Computed values

CsRbAu2 in Fm-3m | r²SCAN | unit cell volume 589.9 Å³ | number of formula units Z 4
Zr₂CN in R3̄m | PET-OMAD-S (machine-learned potential) | unit cell volume (hexagonal axes, 12 atoms) 147.0 Å³
AuIn2 in R-3m | HSE06 | unit cell volume (hexagonal axes, Z = 3) 216.5 Å³
Ti2Co3Ag2 in R3m | PBEsol | unit cell volume (hexagonal axes, Z = 3) 289.8 Å³